First-principles data

Q: What does r2SCAN+rVV10 with HSE06 band edges give for a tetragonal W$_{2}$B(101)/cubic ZnS(110) Schottky contact (remark: this method failed a lab check: a barrier's change between two metals on one substrate)?
A: The electron barrier is 1.21 eV and the hole barrier is 2.19 eV.

Task: estimate the r²SCAN result for Sc6Se5 in C2/m.
Answer: absorption of a small sphere in water (400 to 700 nm) 42 μm²/μm³ and absorption of a small sphere in water (700 to 1350 nm) 6.3 μm²/μm³

Q: What does r²SCAN give for rhombohedral Zn$_{2}$Sc$_{2}$O$_{5}$ in R3m?
A: The rms displacement along one axis at 0 K (Zn) is 0.043 Å, the rms displacement along one axis at 0 K (Sc) is 0.043 Å and the rms displacement along one axis at 0 K (O) is 0.055 Å.

Task: estimate the GGA-PBEsol result for γ-Ba$_{4}$Ta$_{2}$O$_{9}$ in P6$_{3}$/m (ε_[1$\bar{1}$00] = -1.2%, uniaxial).
Answer: energy relative to the unstrained cell 0.836 meV/atom and uniaxial stress, positive in tension -1.151 GPa

Q: What does r²SCAN give for MoPt3 in Pmmn?
A: The elastic constant (C11) is 470 GPa, the elastic constant (C12) is 182 GPa, the elastic constant (C13) is 205 GPa, the elastic constant (C22) is 506 GPa, the elastic constant (C23) is 200 GPa and the elastic constant (C33) is 460 GPa.

Task: estimate the HSE06 + SOC result for orthorhombic WCoB in Pnma.
Answer: undoped conductivity over relaxation time (c, 300 K) 72 ×10¹⁸ per Ω m s, undoped conductivity over relaxation time (c, 600 K) 73 ×10¹⁸ per Ω m s and undoped conductivity over relaxation time (c, 900 K) 75 ×10¹⁸ per Ω m s

Task: estimate the r²SCAN result for rhombohedral MgRh$_{2}$IrO$_{6}$ in R3 (for T = 600 K).
Answer: cubic forces at classical thermal displacements percent of harmonic 19, four phonon percent of heat carrying phonons scattering 5 and tunnelling percent of conductivity 3

Q: What does r²SCAN give for orthorhombic LaAg$_{10}$Zn$_{2}$ in Fmmm?
A: The colour CIELAB (L*) is 89, the colour CIELAB (a*) is 0.00, the colour CIELAB (b*) is 5 and the colour CIELAB (C*) is 5.